{"formula": "C₂₈H₃₄N₄O₂", "sg": "P1̄", "xc": "r2SCAN+rVV10", "formation enthalpy [eV/atom]": -0.1}
{"formula": "C₂HfSb₂Zr₃", "sg": "P3m1", "xc": "r2SCAN meta-GGA", "elastic stiffness C11 [GPa]": 189, "elastic stiffness C12 [GPa]": 127, "elastic stiffness C13 [GPa]": 107, "elastic stiffness C33 [GPa]": 250, "elastic stiffness C44 [GPa]": 109, "elastic stiffness C14 [GPa]": 0.5}
{"formula": "FeO₆Sc₂Sn", "sg": "P1", "xc": "r2SCAN+U", "specific heat at constant volume at 298 K [J/g·K]": 0.535}
{"formula": "As₂InLiSr", "sg": "C2/m", "xc": "r2SCAN+rVV10", "formation enthalpy [eV/atom]": -0.9}
{"formula": "Ba2SrPbS4", "sg": "Imma", "xc": "r2SCAN+rVV10", "conduction-band density-of-states effective mass [m_0]": 0.52, "effective DOS Nc (T = 300 K) [cm^-3]": 9.5e+18, "CB1–CB2 separation [eV]": 0.12, "valence-band hole effective mass [m_0]": 0.92, "density of states effective mass of holes [m_0]": 1.8, "Nv at 300 K [cm^-3]": 6.3e+19}
{"formula": "Ta6ReTc", "sg": "I4/mmm", "xc": "r2SCAN meta-GGA", "CIELAB lightness L*": 77, "CIELAB a*": 5, "yellowness (b*)": 2, "CIELAB chroma C*": 5}
{"formula": "AlCa₃O", "sg": "Pm3̄m", "xc": "r2SCAN meta-GGA", "Poisson's ratio νH in the Hill approximation": 0.286}
{"formula": "Pb3Zn3(TeO6)(PO4)2", "sg": "P321", "xc": "r2SCAN meta-GGA", "frequency of the most intense Raman mode [cm⁻¹]": 85, "area % of the strongest Raman peak": 21, "Raman scattering efficiency of the most intense mode [×10⁻⁹ per cm per sr]": 95, "Raman efficiency summed over all modes [×10⁻⁹ per cm per sr]": 450, "mean ε∞": 3.71}
{"formula": "CoO₃V", "sg": "P1̄", "xc": "r2SCAN+U", "E above hull [meV atom⁻¹]": 15, "calculated density [g/cm^3]": 5.21}
{"formula": "Hg₂MgS₃TeZn", "sg": "Cm", "xc": "HSE06 hybrid DFT", "max. Γ phonon freq. (computed cell) [cm⁻¹]": 330.7, "mixing energy relative to MgHg₂ZnS₄ and MgHg₂ZnTe₄ in the I4̄2m structure [meV atom⁻¹]": 25.29}
{"formula": "Pna2₁ ZnSiN₂(010)/Fm3̄m ZrO₂(110)", "xc": "r2SCAN+rVV10 with HSE06 band edges", "VBO (ZnSiN₂ − ZrO₂) [eV]": 1.59, "CBO (ZnSiN₂ − ZrO₂) [eV]": 1.48}
{"formula": "Ia3̄ Y₂O₃(110)/P4̄m2 CdZnTe₂(100) [zincblende (110)], coincidence cell 2", "xc": "r2SCAN+rVV10 with HSE06 band edges", "VBO (Y₂O₃ − CdZnTe₂) [eV]": -2.21, "CBO (Y₂O₃ − CdZnTe₂) [eV]": 1.94}